Computed values

Task: estimate the PBEsol+DMFT result for AgCo3Mo2 in No. 187.
Answer: Sommerfeld coefficient γ 26.784 mJ/(mol K²)

Task: estimate the DFT-r2SCAN result for Na3O4Ru in No. 12.
Answer: phonon entropy at 50 K 8.0 J/(mol K), phonon entropy at 100 K 36.0 J/(mol K), phonon entropy at 200 K 103.2 J/(mol K), phonon entropy at 298 K 160.8 J/(mol K), phonon entropy at 600 K 284.0 J/(mol K) and phonon entropy at 1000 K 382.4 J/(mol K)

Q: What does DFT-r2SCAN give for Ga2HfRh5Y2 in No. 127?
A: The energy above the convex hull is 11 meV atom⁻¹, the cohesive energy (E_coh) is 5.67 eV atom⁻¹, the N(E_F) is 0.34 per eV per atom, the unrenormalised electronic heat capacity coefficient is 8.0 mJ/(mol K²), the D_calc is 9.78 g cm⁻³ and the formation energy per atom including spin-orbit coupling is -0.923 eV atom⁻¹.

Q: What does DFT-r2SCAN give for V3Pd5 in Cmmm?
A: The energy above the convex hull is 51 meV atom⁻¹, the cohesive energy (E_coh) is 4.56 eV atom⁻¹, the N(E_F) is 0.99 per eV per atom, the unrenormalised electronic heat capacity coefficient is 18.64 mJ/(mol K²) and the D_calc is 9.71 g cm⁻³.

Q: What does DFT-r2SCAN give for Pd4Sb3Sr2 in No. 64?
A: The energy above the convex hull is 79 meV atom⁻¹, the cohesive energy (E_coh) is 3.84 eV atom⁻¹, the N(E_F) is 0.34 per eV per atom, the unrenormalised electronic heat capacity coefficient is 7.29 mJ/(mol K²), the D_calc is 8.06 g cm⁻³ and the formation energy per atom including spin-orbit coupling is -0.765 eV atom⁻¹.

Task: estimate the DFT-r2SCAN result for InSc2 in No. 194.
Answer: energy above the convex hull 0.0 meV atom⁻¹, cohesive energy (E_coh) 3.96 eV atom⁻¹, N(E_F) 0.88 per eV per atom, unrenormalised electronic heat capacity coefficient 6.21 mJ/(mol K²) and D_calc 4.92 g cm⁻³

Q: What does DFT-r2SCAN give for BiCo6La12 in No. 204?
A: The energy above the convex hull is 64 meV atom⁻¹, the cohesive energy (E_coh) is 4.23 eV atom⁻¹, the N(E_F) is 0.63 per eV per atom, the unrenormalised electronic heat capacity coefficient is 28.1 mJ/(mol K²), the D_calc is 6.91 g cm⁻³ and the formation energy per atom including spin-orbit coupling is -0.134 eV atom⁻¹.

Q: What does PBEsol+DMFT give for the (110) GaNiPtRh surface in No. 216 (film thickness 6.3 Å)?
A: The Sommerfeld coefficient γ is 25.568 mJ/(mol K²).

Q: What does DFT-r2SCAN give for Au5La4Pd3 in No. 6?
A: The energy above the convex hull is 15 meV atom⁻¹, the cohesive energy (E_coh) is 4.64 eV atom⁻¹, the N(E_F) is 0.49 per eV per atom, the unrenormalised electronic heat capacity coefficient is 13.9 mJ/(mol K²), the D_calc is 11.23 g cm⁻³ and the formation energy per atom including spin-orbit coupling is -0.882 eV atom⁻¹.

Task: estimate the DFT-r2SCAN result for Br3FPd in No. 12.
Answer: energy above the convex hull 76 meV atom⁻¹, cohesive energy (E_coh) 2.31 eV atom⁻¹, N(E_F) 0.21 per eV per atom, unrenormalised electronic heat capacity coefficient 2.50 mJ/(mol K²) and D_calc 5.16 g cm⁻³

Q: What does PBEsol+DMFT give for Ag6IrPdRu in No. 44?
A: The Sommerfeld coefficient γ is 52.938 mJ/(mol K²).

Task: estimate the DFT-r2SCAN result for ScNi2Zn2 in C2/m.
Answer: energy above the convex hull 60 meV atom⁻¹, cohesive energy (E_coh) 3.60 eV atom⁻¹, N(E_F) 0.52 per eV per atom, unrenormalised electronic heat capacity coefficient 6.15 mJ/(mol K²) and D_calc 7.13 g cm⁻³

Task: estimate the DFT-r2SCAN result for Bi2CoHf6 in No. 189.
Answer: C_V at 50 K 102.6 J/(mol K), C_V at 100 K 176.4 J/(mol K), C_V at 200 K 210.6 J/(mol K), C_V at 298 K 217.8 J/(mol K), C_V at 600 K 223.2 J/(mol K) and C_V at 1000 K 224.1 J/(mol K)

Q: What does r²SCAN, quasi-harmonic to first order, at constant pressure, with the electrons' part, if any give for M-fergusonite NbO4Sm?
A: The heat capacity at constant pressure at room temperature (r2SCAN) is 117.6 J/(mol K).

Task: estimate the DFT-PBEsol result for TaRhPt2 in P4/mmm.
Answer: lowest zone-centre optic mode frequency (negative when imaginary) 97.43 1/cm, average linear thermal expansion coefficient at room temperature 7.859 ×10⁻⁶ K⁻¹, overall Grueneisen parameter (T = 300 K) 2.602, C_p at room temperature 98.84 J/(mol K) and entropy at 298.15 K 149.44 J/(mol K)

Q: What does PBEsol+DMFT give for Mn4TiW in No. 216?
A: The Sommerfeld coefficient γ is 32.928 mJ/(mol K²).

Q: What does DFT-r2SCAN give for OPtZr3 in No. 63?
A: The energy above the convex hull is 0.0 meV atom⁻¹, the cohesive energy (E_coh) is 6.80 eV atom⁻¹, the N(E_F) is 0.52 per eV per atom, the unrenormalised electronic heat capacity coefficient is 6.15 mJ/(mol K²), the D_calc is 9.44 g cm⁻³ and the formation energy per atom including spin-orbit coupling is -1.685 eV atom⁻¹.

Task: estimate the DFT-r2SCAN result for MgNi4P2 in No. 136.
Answer: energy above the convex hull 0.0 meV atom⁻¹, cohesive energy (E_coh) 4.44 eV atom⁻¹, N(E_F) 0.45 per eV per atom, unrenormalised electronic heat capacity coefficient 7.42 mJ/(mol K²) and D_calc 6.33 g cm⁻³

Q: What does DFT-r2SCAN give for AuGa4La2Pd3 in No. 115?
A: The energy above the convex hull is 10 meV atom⁻¹, the cohesive energy (E_coh) is 4.33 eV atom⁻¹, the N(E_F) is 0.63 per eV per atom, the unrenormalised electronic heat capacity coefficient is 14.8 mJ/(mol K²), the D_calc is 8.94 g cm⁻³ and the formation energy per atom including spin-orbit coupling is -0.842 eV atom⁻¹.

Task: estimate the DFT-r2SCAN result for Ni3Sn with 2 of 6 Sn atoms replaced by Al.
Answer: volume change relative to the constituent elements -13.0 %, formation enthalpy -0.229 eV/atom and energy above competing phases 0.024 eV/atom

Task: estimate the DFT-r2SCAN result for Cu3Ge in No. 139.
Answer: energy above the convex hull 40 meV atom⁻¹, cohesive energy (E_coh) 3.85 eV atom⁻¹, N(E_F) 0.26 per eV per atom, unrenormalised electronic heat capacity coefficient 2.48 mJ/(mol K²) and D_calc 8.84 g cm⁻³

Experimentally, Ti2GeC (P63/mmc) has a Sommerfeld coefficient of 4.8 mJ/(mol K²) (MAX phase, low-temperature heat capacity).
Task: estimate the r²SCAN with the coupling to phonons result for Ti2GeC MAX phase in P63/mmc (spin-orbit: if heavy).
Answer: r2SCAN electronic specific heat coefficient γ, including any spin-orbit correction 5.43 mJ/(mol K²)

Task: estimate the DFT-r2SCAN result for Rh2SbTi in No. 139.
Answer: energy above the convex hull 122 meV atom⁻¹, cohesive energy (E_coh) 5.22 eV atom⁻¹, N(E_F) 0.50 per eV per atom, unrenormalised electronic heat capacity coefficient 4.72 mJ/(mol K²), D_calc 10.01 g cm⁻³ and formation energy per atom including spin-orbit coupling -0.685 eV atom⁻¹

Task: estimate the r²SCAN+rVV10 result for amorphous 65ZrO2·19BaO·16TiO2 (remark: a learned potential made the glass).
Answer: S_vib at room temperature 2.48 k_B per atom and energy of zero-point motion 65.4 meV atom⁻¹